Calculated properties

crystal	symmetry	method	result
fcc Sn	-	DFT (PBE)	conventional cell volume 111.3 Å³; number of atoms in the cell 4
cubic HgInCl	No. 216	HSE06 hybrid DFT	conventional cell volume (12 atoms) 407.1 Å³; volume per atom 33.92 Å³
Ca3Fe5O11	Pm	r2SCAN+U	conventional cell volume (Z = 2) 407.7 Å³
monoclinic Sr7AuSc16Se32	No. 12	HSEsol	conventional cell volume (Z = 2) 2927 Å³; volume per atom 26.13 Å³
triclinic Li12Al13O26	No. 1	r2SCAN meta-GGA	conventional cell volume (51 atoms) 414.1 Å³; volume per atom 8.120 Å³
trigonal Pt4NiAl3	No. 156	DFT (PBEsol)	conventional cell volume 113.9 Å³; number of formula units Z 1
orthorhombic Co2AlO4	No. 74	r2SCAN meta-GGA	conventional cell volume (28 atoms) 262.6 Å³; volume per atom 9.380 Å³
BaGa4Si3	P4/mmm	r2SCAN+SOC	conventional cell volume 163.1 Å³; number of atoms in the cell 8
trigonal SnMoSe4	No. 156	rev-vdW-DF2	conventional cell volume (Z = 1) 140.4 Å³; volume per atom 23.40 Å³
orthorhombic ZrAg5Sn2	No. 25	r2SCAN meta-GGA	conventional cell volume 157.1 Å³; number of atoms in the cell 8
orthorhombic RuSeTe	No. 31	PET-MAD-S 1.6 (machine-learned potential)	conventional cell volume 124.7 Å³; number of atoms in the cell 6
ZrP2S6	Fdd2	DFT (PBEsol)	conventional cell volume 1978 Å³; number of formula units Z 8
rhombohedral Ca2IrGaC6	No. 160	r2SCAN meta-GGA	conventional cell volume (hexagonal axes) 412.5 Å³; number of atoms in the cell 30
tetragonal Rh3Pt5	No. 119	DFT (PBEsol)	conventional cell volume (Z = 2) 230.8 Å³
cubic perovskite BaNbO3	Pm-3m	PBE0	conventional cell volume (5 atoms) 67.95 Å³
paraelectric LiNbO3	-	DFT (PBE)	conventional cell volume (hexagonal axes, 30 atoms) 325.5 Å³; volume per atom 10.85 Å³